Sr2MgAu [P4/mmm]
functional: r2SCAN meta-GGA
unit cell volume: 127.7 Å³
number of formula units Z: 1

Al3BN2P2 [P3m1]
functional: r2SCAN meta-GGA
unit cell volume: 105.0 Å³
number of atoms in the cell: 8

AlNi2Zr [P63/mmc]
functional: HSE06 hybrid DFT
unit cell volume (Z = 2): 115.3 Å³

FeSi2 (iron disilicide) [P4/mmm]
functional: MS2
unit cell volume: 36.78 Å³
number of atoms in the cell: 3